Simulation summary

Within PET-OMat-S (machine-learned potential), rocksalt barium oxide in Fm-3m, no. 225 is found to have a unit-cell volume (8 atoms) of 176.6 Å³.
Within r²SCAN, ScCoGa2 in Pnma is found to have a unit-cell volume (Z = 4) of 245.4 Å³.
Mg2CdZnSe4 in P4/mmm, no. 123 was studied in r²SCAN+rVV10, where its unit-cell volume equals 164.8 Å³, its number of formula units Z equals 1 and its volume per atom equals 20.60 Å³.
W2SSe3 in P3m1, no. 156 was studied in r²SCAN+rVV10, where its unit-cell volume equals 119.9 Å³ and its number of atoms in the cell equals 6.
TaIrPtAl in R3m, no. 160 was studied in PBEsol, where its unit-cell volume (hexagonal axes) equals 185.1 Å³, its number of atoms in the cell equals 12 and its volume per atom equals 15.42 Å³.
InGaPSb in P3m1, no. 156 was studied in PBEsol+D3, where its unit-cell volume equals 107.6 Å³ and its number of formula units Z equals 1.
SnPtS4 in Imma, no. 74 was studied in r²SCAN, where its unit-cell volume (24 atoms) equals 533.7 Å³.
Within SevenNet-0+D3(BJ) (machine-learned potential), Be5ZnO6 in Cm, no. 8 is found to have a unit-cell volume of 183.1 Å³, a number of formula units Z of 2 and a volume per atom of 7.628 Å³.
NiHfF6 in R-3, no. 148 was studied in r²SCAN, where its unit-cell volume (hexagonal axes, 24 atoms) equals 337.4 Å³ and its volume per atom equals 14.06 Å³.
Within PBEsol, Na3In3Ga2N6 in P-6, no. 174 is found to have a unit-cell volume of 202.2 Å³ and a number of atoms in the cell of 14.
Within HSE06, BaSrCa2S8 in P422, no. 89 is found to have a unit-cell volume of 279.3 Å³ and a number of formula units Z of 1.
CsZnAs in P4/nmm, no. 129 was studied in PET-OMAD-S (machine-learned potential), where its unit-cell volume (Z = 2) equals 164.1 Å³.
Bi2S2Se in R3m, no. 160 was studied in r²SCAN+D3(BJ), where its unit-cell volume (hexagonal axes) equals 404.9 Å³ and its number of atoms in the cell equals 15.
Within PET-MAD-S 1.6 (machine-learned potential), SnSi3Se8 in P-4 is found to have a unit-cell volume of 330.9 Å³, a number of atoms in the cell of 12 and a volume per atom of 27.57 Å³.
Rh3Ru5 in I-4m2, no. 119 was studied in BEEF-vdW, where its unit-cell volume equals 224.7 Å³ and its number of formula units Z equals 2.
Within LDA, MgLaAu2Zn2 in C2/m is found to have a unit-cell volume of 232.1 Å³ and a number of atoms in the cell of 12.